Ag2WO2F4 [Pbcn, No. 60]; HSE; calculated E_g (direct) 4.27 eV; calculated band gap with SOC 4.18 eV; calculated minimum direct band gap with spin-orbit coupling 4.18 eV
Tl2Hg2PdCl8 [C2/m]; r²SCAN+rVV10; thallium electric field gradient (V_zz) -4.06 ×10²¹ V/m²
Ac2ReO6 [P21/c, No. 14]; r²SCAN; AFM–PM transition temperature T_N 18 K; mean-field transition temperature T_MF 26 K; Curie–Weiss temperature 21 K; spin-wave bandwidth 21 meV; maximum spin-wave velocity 2.8 km s⁻¹; lowest magnon velocity 0.79 km s⁻¹
Ca3In2As4 [C2/c, No. 15]; r²SCAN+rVV10; density-of-states mass of conduction electrons 0.90 m0; effective density of states in the conduction band at 300 K 2.1e+19 cm⁻³; CB1–CB2 separation 0.04 eV; hole effective mass m_p* 0.28 m0; hole DOS mass m_dh 0.30 m0; 300 K effective density of valence-band states N_V 4.2e+18 cm⁻³
Rb4CaU3S12 [Im-3m, No. 229]; r²SCAN+rVV10; U–S nearest-neighbor distance 2.44 Å; Ca–S nearest-neighbor distance 2.74 Å; Rb–S nearest-neighbor distance 3.66 Å
CaEu2SbO6 [P21/c, No. 14]; r²SCAN; D(E_F) 1.04 per eV per atom
CuInTeS [Cc, No. 9]; r²SCAN+rVV10; average on-site harmonic force constant for copper 63 N/m; average on-site harmonic force constant for indium 130 N/m; average on-site harmonic force constant for tellurium 126 N/m; average on-site harmonic force constant for sulfur 137 N/m
ScSnSbS5 [Pnma, No. 62]; r²SCAN+rVV10; cell volume per atom 24.3 Å3/atom
BeMgSe2 [I-42d, No. 122]; PET-OMAD-S (machine-learned potential); heat of formation -0.98 eV per atom
LaMg4Cu [P-62m, No. 189]; r²SCAN; cell volume per atom 23.3 Å3/atom
SnVGe2 [Pmc21], on the lattice of SnSiGe2; r²SCAN; total magnetic moment per atom 0.40 μ_B/atom
BaMn(AsO4)2 [C2/m], at 600 K; r²SCAN+U; frequency at 50% cumulative lattice thermal conductivity for 100 nm grains 167 1/cm; frequency at 90% cumulative lattice thermal conductivity for 100 nm grains 493 1/cm
MnN2O2 [P21/m, No. 11]; r²SCAN+rVV10; modulus of rigidity 17.7 GPa; E 43.5 GPa; negative ratio of transverse to axial strain 0.23; volumetric mass density 2.47 g/cm³; incompressibility K 7.7 GPa; elastic anisotropy (universal index) 77
Zr3O3N2 [Cm, No. 8]; r²SCAN; electron effective mass along the b axis 0.48 m0; effective electron mass at 19° to the a direction 2.5 m0; electron effective mass at 19° from the normal to the ab plane 10 m0
La3FeSiS7 [P63, No. 173]; r²SCAN shifted to the HSE06 gap; refractive index at 589 nm (E ⊥ c) 2.95; refractive index for 589 nm light polarised parallel to the c-axis 3.02
wurtzite BeSe [P63mc, No. 186], Mg dopant on a Be site (MgBe), in the growth regime where the defect forms most readily; r²SCAN with HSE06 band edges; formation energy for E_F in the middle of the band gap 0.67 eV